DFT results

UHSe [P-6m2, No. 187]
functional: HSE06 hybrid DFT
theoretical Eg: 0.00 eV

YZrSn intermetallic [P4/nmm, No. 129]
functional: r2SCAN meta-GGA
atomic volume: 26.3 Å³ per atom

2H-MoSe2, point defect Mo_Se, under the most favorable growth conditions for the defect
functional: r2SCAN+rVV10 with HSE06 band edges
formation energy with the Fermi level at midgap: 3.63 eV

Ru5Pt intermetallic [P-62m, No. 189]
functional: r2SCAN meta-GGA
worst-axis ρ0λ: 12.6 ×10⁻¹⁶ Ω m²